Simulation summary

Q: What does HSE06 give for Be2Cs2S3 (space group C2/c)?
A: The calculated smallest valence-to-conduction band separation at the same k-point is 4.49 eV and the calculated E_g^SOC is 4.39 eV.

Task: estimate the r²SCAN result for VMo5Rh6 (space group Immm).
Answer: CIE 1976 lightness 85, CIELAB a* (+ red, − green) 0.00, yellowness (b*) -1 and C* (CIELAB color) 1

Q: What does HSE06 with spin–orbit coupling give for the interface of ZnTe with ZnCdSe (Zn fraction 0.25) (substrate: ZnTe(001))?
A: The conduction band offset ΔE_c (positive if lower in the first layer) is -1.264 eV, the valence band offset ΔE_v (positive if lower in the second layer) is 0.744 eV, the calculated E_g(first layer) is 1.989 eV and the calculated E_g(second layer) is 1.469 eV.

Q: What does optB88-vdW give for neutral carbon at an interstitial site in Pt2ZrMg3 (space group Pmc2_1) (simulation box of 24 atoms)?
A: The N(E) within ~0.4 eV of E_F is 0.419 states/eV per atom.

Task: estimate the r2SCAN with spin–orbit coupling result for As2SeS2 (space group R-3m) (remark: The undoped crystal's own electrons and holes change the coefficient by 10 μV/K or more up to 10¹⁹ per cm³ at 900 K, and the second set's often at heavier doping and lower temperature too. Those values hang on the gap, and on giving electrons and holes the same relaxation time. r2SCAN usually makes a gap too narrow. HSE06 gives these bands a gap of 1.16 eV).
Answer: intrinsic carrier density at 600 K 3.9e+16 cm⁻³ and intrinsic carrier density at 900 K 1.3e+18 cm⁻³

Task: estimate the r²SCAN result for Sr3Al3N5 (space group P-1).
Answer: cell volume per atom 15 Å³/atom

Task: estimate the HSE12s result for Ga3NiSr(100) (space group I4mm) (film thickness 4.3 Å).
Answer: calculated electronic band gap 0.0 eV

Task: estimate the r²SCAN result for the (40-1) surface of LaTi6O12 (space group C2/m).
Answer: WF 4.0 eV

Task: estimate the r2SCAN+rVV10 result for TlScTe2 (space group R-3m).
Answer: principal component of the electric field gradient at the tellurium site 3.44 ×10²¹ V/m² and η of the EFG at Te 0.00

Task: estimate the r²SCAN result for CoAsTe (space group P2_1/c).
Answer: real part ε_1 of the complex permittivity for 633 nm light 21 and imaginary part of the relative permittivity at 633 nm 22

Task: estimate the HSE06 result for YLa3Ba4Te8 (space group R-3m).
Answer: calculated electronic band gap 0.0 eV

Task: estimate the r²SCAN result for Zn2NCl (space group I-42d).
Answer: electron density-of-states effective mass 0.25 mₑ, conduction-band effective DOS at 300 K 3.1e+18 cm⁻³, E_CB2 − E_CB1 1.52 eV, m_h* 1.2 mₑ, m*_DOS,h 2.1 mₑ and effective density of states in the valence band at 300 K 7.6e+19 cm⁻³